First-principles data

r2SCAN+rVV10 gives bilayer TiVSe4 a layer-breathing force constant per unit area (K$_z$) of 65.5 GPa/nm, a shear stiffness K$_s$ of 23.6 GPa/nm and a vertical distance between the layers' facing surface atoms of 3.04 Å. r2SCAN+rVV10 predicts that bilayer CdCl(OH) (remark: this method failed a lab check: normal stiffness) has a layer-breathing force constant per unit area (K$_z$) of 47.8 GPa/nm. r2SCAN+rVV10 gives the SnCPH$_3$O$_3$ bilayer (remark: this method failed a lab check: normal stiffness) a layer-breathing force constant per unit area (K$_z$) of 36.2 GPa/nm.